compound & space group & case & functional & calculated E$_{g}$ [eV] & measured \\
\hline
clinopyroxene zinc metasilicate & C2/c, no. 15 & - & HSE06 hybrid DFT & 5.5 & - \\
cadmium selenide (CdSe) & R3m, no. 160 & - & DD-RSH-CAM & 1.9 & CdSe (phase not stated): band gap = 1.83 eV (4.2 K) \\
SeZr$_{3}$ & Cmcm, no. 63 & uniaxial [010] strain of +3% & DFT (PBEsol) & 0.0 & - \\
InLaSe$_{2}$ & R3m, no. 160 & - & r2SCAN meta-GGA & 1.5 & - \\
OsBr5 & P-1 & - & HSE06 hybrid DFT & 1.4 & - \\
B$_{2}$Fe$_{3}$In$_{2}$ & Cmmm, no. 65 & - & DFT (PBEsol) & 0.0 & - \\
α-ZnP2O6 & C2/c & - & HSE06 hybrid DFT & 7.1 & - \\
Te2As2S & - & sheet & HSE06+D3 & 1.4 & - \\
orthorhombic thallium bromide & - & - & GW (G0W0@r²SCAN) & 3.6 & TlBr (CsCl type, Pm-3m): band gap = 2.68 eV \\
BaLaO$_{6}$Ti$_{2}$ & P4/mmm, no. 123 & - & HSE06 hybrid DFT & 0.0 & - \\
HfPtSn & F$\bar{4}$3m, no. 216 & - & HSE06 hybrid DFT & 1.2 & - \\
Pt6GaSb & P4/mmm & - & HSE06 hybrid DFT & 0.0 & - \\
Bi$_{3}$ScSe$_{6}$ & P2$_{1}$/m, no. 11 & - & HSE06 hybrid DFT & 1.2 & - \\
Cl$_{6}$CsNa$_{2}$Y & R3, no. 146 & - & r²SCAN+rVV10 & 5.7 & - \\
NbO$_{9}$TaZn$_{4}$ & P3c1, no. 158 & - & DD-r²SCANH & 5.1 & - \\
LiO$_{6}$ScSn$_{2}$ & R3, no. 146 & +2.4% [0001] uniaxial strain, lateral dimensions fixed & N12 & 2.6 & - \\